{"compound": "Fe4YSi(010) slab", "space_group": "Cmmm", "system": "top layer Fe, then 2 Fe and, on the other side, top layer YSi, then Fe", "method": "r²SCAN", "average surface energy [J m⁻²]": 1.78, "mean tensile surface stress τ (in-plane average) [N/m]": 1.5}
{"compound": "AlNi2Nd2(101) slab", "space_group": "Immm", "system": "top layer Al, then Nd and, on the other side, top layer Nd, then 2 Ni", "method": "r²SCAN", "average surface energy [J m⁻²]": 1.40, "mean tensile surface stress τ (in-plane average) [N/m]": 1.1}
{"compound": "EuIrAl4Si2", "space_group": "P4/mmm", "system": "(100) surface, ending in EuIrAl2 over Al2Si2 and, on the other side, ending in Al2Si2 over EuIrAl2", "method": "r²SCAN", "average surface energy [J m⁻²]": 1.25, "mean tensile surface stress τ (in-plane average) [N/m]": 2.1}
{"compound": "In2BiS4(011) slab", "space_group": "Imma", "system": "top layer Bi, then In and, on the other side, top layer In, then 2 S", "method": "r2SCAN+rVV10", "average surface energy [J m⁻²]": 0.30, "mean tensile surface stress τ (in-plane average) [N/m]": 0.8}
{"compound": "Sn2La5O12(001) slab", "space_group": "C2/m", "system": "top layer 2 O, then La and, on the other side, top layer La, then 2 O", "method": "r²SCAN", "average surface energy [J m⁻²]": 0.98, "mean tensile surface stress τ (in-plane average) [N/m]": 0.2}
{"compound": "Nb2Y5O12(110) slab", "space_group": "C2/m", "system": "top layer YO2, then 2 O and, on the other side, top layer 2 O, then Nb", "method": "r²SCAN", "average surface energy [J m⁻²]": 1.20, "mean tensile surface stress τ (in-plane average) [N/m]": 0.6}
{"compound": "Zr3CoNiPdAl3", "space_group": "P-6", "system": "(10-10) surface, ending in Al over NiAl and, on the other side, ending in Pd over Zr", "method": "r²SCAN", "average surface energy [J m⁻²]": 2.07, "mean tensile surface stress τ (in-plane average) [N/m]": 1.2}
{"compound": "Y6Ge2Te3S", "space_group": "C2/m", "system": "(100) surface, ending in Y over TeS and, on the other side, ending in Y over GeTe", "method": "r2SCAN+rVV10", "average surface energy [J m⁻²]": 0.83, "mean tensile surface stress τ (in-plane average) [N/m]": 1.2}
{"compound": "ScRh2Ge", "space_group": "I4/mmm", "system": "(101) surface, ending in Sc over Rh and, on the other side, ending in Rh over Ge", "method": "r²SCAN", "average surface energy [J m⁻²]": 1.84, "mean tensile surface stress τ (in-plane average) [N/m]": 3.3}
{"compound": "ordered Hf0.75Ti0.25O2(112) slab", "space_group": "I-42m", "system": "top layer 2 O, then O and, on the other side, top layer O, then O and 2 O", "method": "r²SCAN", "average surface energy [J m⁻²]": 1.43, "energy of occupied surface states above the valence band maximum [eV]": 0.52, "offset of the empty surface band minimum below the bulk CBM [eV]": 0.20, "mean tensile surface stress τ (in-plane average) [N/m]": 4.3}
{"compound": "Sn2MnLa6S14(10-10) slab", "space_group": "P3", "system": "top layer S, then S, La, SnS, S, La and S", "method": "r²SCAN", "average surface energy [J m⁻²]": 0.60, "energy of occupied surface states above the valence band maximum [eV]": 0.21, "mean tensile surface stress τ (in-plane average) [N/m]": 1.3}
{"compound": "Hg2Ge2AsP3", "space_group": "C2", "system": "(100) surface, ending in HgGe over 2 P and, on the other side, ending in AsP over HgGe", "method": "r²SCAN", "average surface energy [J m⁻²]": 0.79, "mean tensile surface stress τ (in-plane average) [N/m]": 1.0}
{"compound": "Sn2NiBaGe(001) slab", "space_group": "I4mm", "system": "top layer Ba, then Ge and, on the other side, top layer Ni, then 2 Sn", "method": "r²SCAN", "average surface energy [J m⁻²]": 0.83, "mean tensile surface stress τ (in-plane average) [N/m]": -0.1}
{"compound": "GaCr2V3(100) slab", "space_group": "P4/mmm", "system": "top layer 3 V, then Cr2Ga and, on the other side, top layer Cr2Ga, then 3 V", "method": "r²SCAN", "average surface energy [J m⁻²]": 2.33, "mean tensile surface stress τ (in-plane average) [N/m]": 1.0}
{"compound": "Zr5AlPb3", "space_group": "P63/mcm", "system": "(10-11) surface, ending in Zr2Al over Pb and, on the other side, ending in Pb over Zr", "method": "r²SCAN", "average surface energy [J m⁻²]": 1.60, "mean tensile surface stress τ (in-plane average) [N/m]": 1.3}
{"compound": "Mn5Si(110) slab", "space_group": "Cmmm", "system": "top layer Mn, then Mn, Mn and Si and, on the other side, top layer Mn, then Mn and Si", "method": "r²SCAN", "average surface energy [J m⁻²]": 1.94, "mean tensile surface stress τ (in-plane average) [N/m]": 0.8}
{"compound": "Dy3SnC", "space_group": "Pm-3m", "system": "(100) surface, ending in DySn over Dy2C and, on the other side, ending in Dy2C over DySn", "method": "r²SCAN", "average surface energy [J m⁻²]": 1.09, "mean tensile surface stress τ (in-plane average) [N/m]": 1.7}
{"compound": "ordered Ga0.2Al0.8P(010) slab", "space_group": "Imm2", "system": "top layer GaP, then AlP and, on the other side, top layer AlP, then AlP, AlP and AlP", "method": "r²SCAN", "average surface energy [J m⁻²]": 0.96, "offset of the empty surface band minimum below the bulk CBM [eV]": 0.47, "mean tensile surface stress τ (in-plane average) [N/m]": 0.6}
{"compound": "Ga5Fe(001) slab", "space_group": "I4/mcm", "system": "top layer Ga, then 2 Ga and, on the other side, top layer 2 Ga, then Fe", "method": "r²SCAN", "average surface energy [J m⁻²]": 1.01, "mean tensile surface stress τ (in-plane average) [N/m]": 1.4}
{"compound": "ScMg2Rh", "space_group": "I4/mmm", "system": "(103) surface, ending in Sc over Rh and, on the other side, ending in Sc over Mg and Rh", "method": "r²SCAN", "average surface energy [J m⁻²]": 1.36, "mean tensile surface stress τ (in-plane average) [N/m]": 0.2}
{"compound": "ScMgPt2Ga4", "space_group": "Amm2", "system": "(102) surface, ending in Sc over Ga and, on the other side, ending in Mg over Ga", "method": "r²SCAN", "average surface energy [J m⁻²]": 1.30, "mean tensile surface stress τ (in-plane average) [N/m]": 0.6}
{"compound": "ZnPtSc(001) slab", "space_group": "Cmcm", "system": "top layer Zn, then ScPt and, on the other side, top layer ScPt, then Zn", "method": "r²SCAN", "average surface energy [J m⁻²]": 1.51, "mean tensile surface stress τ (in-plane average) [N/m]": 1.5}
{"compound": "Cd3Te2Se(101) slab", "space_group": "Cc", "system": "top layer Cd, then CdTe2Se", "method": "r2SCAN+rVV10", "average surface energy [J m⁻²]": 0.40, "mean tensile surface stress τ (in-plane average) [N/m]": 0.3}
{"compound": "weberite CrNiNa2F7(010) slab", "system": "top layer Na (out of NaNiF), then 2 F and, on the other side, top layer NiF (out of NaNiF), then 2 F", "method": "r2SCAN+U", "average surface energy [J m⁻²]": 0.79, "energy of occupied surface states above the valence band maximum [eV]": 0.26, "offset of the empty surface band minimum below the bulk CBM [eV]": 1.12, "mean tensile surface stress τ (in-plane average) [N/m]": -0.4}